Calculated properties

Calculations on the SrVO₃–diamond(100) interface with r2SCAN yield a specific interface energy γi of 2.20 J/m^2.
With r2SCAN, we obtain for Nᵢ diffusion in 4H-silicon carbide (-1 charge state) (remark: this method missed its lab check) a migration energy within the (0 0 1) plane of 2.48 eV.
With r2SCAN, we obtain for tetragonal NiMgAs (space group P4/nmm) a real dielectric function ε1(633 nm) of 5.3 and an imaginary relative permittivity (2nk) at 633 nm of 6.1.
With r2SCAN, we obtain for monoclinic NiZr₂As (space group P2₁/m) a plasma frequency of 2.93 eV, a Fermi-surface rms average of vF of 3.09 ×10⁵ m/s, an electrical resistivity times electron MFP of 19.6 ×10⁻¹⁶ Ω m², a ħω_p,min of 1.83 eV, a ħω_p (max) of 3.98 eV and a resistivity–mean free path product along the best axis of 11.6 ×10⁻¹⁶ Ω m².
Calculations on beta-BiKP₂Se₆ with r2SCAN+rVV10 yield a closest P–Se contact distance of 2.13 Å, a closest Bi–Se contact distance of 2.87 Å and a closest K–Se contact distance of 3.30 Å.
Calculations on orthorhombic Pt₂La₃Ge₃ (space group Cmcm) with r2SCAN yield a plasma frequency of 2.17 eV, a Fermi-surface rms average of vF of 3.97 ×10⁵ m/s, an electrical resistivity times electron MFP of 43.0 ×10⁻¹⁶ Ω m², a ħω_p,min of 1.02 eV, a ħω_p (max) of 2.88 eV and a resistivity–mean free path product along the best axis of 26.0 ×10⁻¹⁶ Ω m².
With r2SCAN, we obtain for orthorhombic Ni₅Si₂P₃ (space group Pbca) a g(EF) of 0.29 per eV per atom.
With HSE06, we obtain for monoclinic C₁₀H₁₂Cl₂N₂Si (space group C2/c) a computed VBM–CBM gap of 4.57 eV.
With r2SCAN+rVV10, we obtain for a TiSi₂(010) (Cmcm)/Sb₂Te₃(0001) stack a shortest interatomic distance across the interface of 2.70 Å and an interface dipole Δ of -0.64 eV.
Calculations on a neutral Nb vacancy in NbV2 (space group Fd-3m) (24-atom cell, Nb-rich) with HSE06 (remark: doubtful: it includes the strain energy of another functional's geometry) yield an E_form of 5.81 eV.
Calculations on anapaite (Ca₂Fe(PO₄)₂·4H₂O) with r2SCAN+U yield a computed VBM–CBM gap of 3.83 eV.
With r2SCAN, we obtain for Ni6Ga2H (space group Fm-3m) a H 1s orbital occupancy per atom of 1.3 and a mean energy of the filled hydrogen 1s states measured from the Fermi level of -8.09 eV.
With r2SCAN+rVV10, we obtain for tetradymite-type Sb₂Te₂Se an elastic constant C11 of 82.5 GPa, an elastic constant C12 of 19.8 GPa, an elastic constant C13 of 17.2 GPa, an elastic constant C33 of 33.1 GPa, an elastic constant C44 of 16.7 GPa and an elastic constant C14 of -8.7 GPa.
Calculations on monoclinic AcPmNa₂Te₄ (space group P2/m) with r2SCAN+rVV10 yield a closest Pm–Te contact distance of 3.18 Å, a closest Na–Te contact distance of 3.21 Å and a closest Ac–Te contact distance of 3.30 Å.
With r2SCAN+U, we obtain for orthorhombic cobalt(II) fluoride (space group Pbcn) an energy above the hull (EAH) of 14 meV/atom and a ρ of 4.65 g/cc. When CoF2 (P42/mnm) is measured, the density is 4.43 g/cm³.
With r2SCAN+U+rVV10, we obtain for triclinic Fe₂CaNaCl₈ (space group P-1) a CBM effective mass of 15.00 m_e.